Calculated properties

BK2LiP2 (P21/c, No. 14)
functional: HSE06
theoretical band gap: 2.37 eV

NRuW (R3m, No. 160)
functional: LDA
volume: 11.3 Å³ per atom

B2Ru3 (P63/mmc, No. 194)
functional: r²SCAN
volume: 10.9 Å³ per atom

MgZnO2 (R3m)
functional: GGA-PBEsol
electron effective mass: 0.24 electron masses

Mo6SiGe (Pm-3)
functional: LDA
theoretical band gap: 0.00 eV

2H-SZn, under biaxial strain of +1.6% in the (0001) plane, other dimensions fixed
functional: GGA-PBEsol
energy relative to the unstrained cell: 4.739 meV/atom
mean in-plane stress, positive in tension: 2.797 GPa

Ra2NiCoO6 (R-3m)
functional: r²SCAN
volume: 13.3 Å³ per atom

Cd2O6SnTi (R3, No. 146)
functional: PET-OMAD-S (machine-learned potential)
bulk modulus: 148 GPa

N3P2RbS (C2/m, No. 12)
functional: r2SCAN+rVV10
density: 3.03 g/cm³
energy above competing phases: 2 meV/atom
cohesive energy: 4.42 eV/atom

HfO2: monoclinic HfO2 with 1 C, 1 F and 3 H added, and 1 O removed, structure db9967
functional: r²SCAN
energy from the start: -4.48 eV

K3Na5S4 (P-43m, No. 215)
functional: r2SCAN+D4
remark: doubtful: it includes the strain energy of another functional's geometry
formation energy: -1.23 eV per atom

fluorite-type LuH2 (Fm-3m)
functional: r²SCAN
elastic Debye temperature: 410.1 K
observed: Debye temperature = 361 K